At the r2SCAN level, Pb7S3Se4 (C2/m) shows a unit-cell volume (Z = 2) of 790.8 Å³ and a volume per atom of 28.24 Å³.
At the PBEsol level, O3Pd4Se (I-42m) shows a unit cell volume (Z = 2) of 228.8 Å³.
At the r2SCAN level, Y2Mg2Cu3 (C2/m) shows a cell volume of 567.8 Å³ and a number of formula units Z of 4.
At the r2SCAN+rVV10 level, C14 TiCr2 (P63/mmc) shows a volume of the conventional unit cell (12 atoms) of 157.8 Å³ and a volume per atom of 13.15 Å³.
At the PET-OMat-S (machine-learned potential) level, Ag3Au5Ti4 (Imm2) shows a unit cell volume (Z = 2) of 421.4 Å³ and a volume per atom of 17.56 Å³.
According to SevenNet-l3i5 (machine-learned potential), MoPt2-type CrNi2 (Immm) has a unit cell volume of 65.73 Å³ and a number of atoms in the cell of 6.
According to PBEsol, SiSn (R-3m) has a cell volume (hexagonal axes) of 320.2 Å³ and a number of formula units Z of 6.
According to MACE-MPA-0 (machine-learned potential), C3Ge5 (P-43m) has a volume of the conventional unit cell (8 atoms) of 116.7 Å³.
At the LAK level, Ba2OPbSr (P4/mmm) shows a unit-cell volume (5 atoms) of 166.6 Å³ and a volume per atom of 33.32 Å³.
At the r2SCAN level, Ni3Sb2Se2 (P-3m1) shows a unit cell volume of 251.9 Å³ and a number of atoms in the cell of 14.
According to r2SCAN, BaIn2PdSn (I4mm) has a volume of the conventional unit cell (Z = 2) of 271.2 Å³.
According to r2SCAN, PuCuHg (P63/mmc) has a volume of the unit cell (Z = 2) of 121.4 Å³.
At the r2SCAN level, Ga4Mg3N8Zn3 (C2) shows a unit cell volume of 422.7 Å³ and a number of formula units Z of 2.
According to Stillinger-Weber (force field), Cd2HgS2Se (Cmc2_1) has a volume of the unit cell (Z = 4) of 620.8 Å³ and a volume per atom of 25.87 Å³.
At the optB86b-vdW level, 1T-NbS2 (P-3m1) shows a conventional cell volume (Z = 1) of 57.06 Å³ and a volume per atom of 19.02 Å³.
According to PBE, CHf2N (Pmmn) has a unit cell volume of 97.00 Å³ and a number of atoms in the cell of 8.
At the PBEsol level, AuNb3 (Pm-3n) shows a unit cell volume of 138.2 Å³, a number of atoms in the cell of 8 and a volume per atom of 17.28 Å³.
At the r2SCAN level, LiNaRaSnTe4 (I-4) shows a unit cell volume (16 atoms) of 583.6 Å³.
According to revTPSS, brunogeierite (Fe2GeO4) has a cell volume V (56 atoms) of 593.0 Å³ and a volume per atom of 10.59 Å³.
According to PBEsol, FeSSb (P2_1/c) has a unit cell volume (12 atoms) of 191.8 Å³.
At the PET-OMat-S (machine-learned potential) level, Cs2PtI6 (Fm-3m) shows a volume of the conventional unit cell (36 atoms) of 1630 Å³.
According to LDA, Cl2O9Pb2Ti4 (C2/m) has a conventional cell volume (Z = 2) of 473.5 Å³.
At the PET-OMat-S+D3(BJ) (machine-learned potential) level, Ca2SSe (P4/mmm) shows a unit-cell volume of 95.70 Å³ and a number of atoms in the cell of 4.
According to PBE+D3(BJ), MoReS4 (Cm) has a unit-cell volume (12 atoms) of 204.6 Å³.
At the r2SCAN level, HO5PPd (P-1) shows a volume of the unit cell (Z = 2) of 166.7 Å³ and a volume per atom of 10.42 Å³.
At the r2SCAN level, AsHK2O4 (P2_1) shows a unit cell volume (Z = 2) of 258.4 Å³.
At the PBEsol level, ZrZn2Ga (I4/mmm) shows a volume of the unit cell of 132.0 Å³, a number of atoms in the cell of 8 and a volume per atom of 16.50 Å³.
At the r2SCAN level, CaMgSe4Zn2 (Amm2) shows a conventional cell volume (Z = 2) of 444.9 Å³.
At the PBE level, CuNi2TeO6 (R3) shows a volume of the conventional unit cell (hexagonal axes) of 323.8 Å³ and a number of atoms in the cell of 30.
According to r2SCAN, AlNaO4Si (I-4) has a unit cell volume of 184.1 Å³, a number of atoms in the cell of 14 and a volume per atom of 13.15 Å³.
At the PBE level, HfSiC2 (R3m) shows a unit cell volume (hexagonal axes) of 158.6 Å³ and a number of atoms in the cell of 12.
According to r2SCAN+rVV10, CdGaNO (Pca2_1) has a volume of the unit cell of 212.8 Å³ and a number of formula units Z of 4.